First-principles data

DFT-PBEsol run on Mg2HfZn6 (P6/mmm) finished: unit cell volume = 145.5 Å³, number of formula units Z = 1, volume per atom = 16.16 Å³
Stillinger-Weber (force field) run on Cd5HgS4Te2 (P3m1) finished: unit cell volume (Z = 1) = 331.5 Å³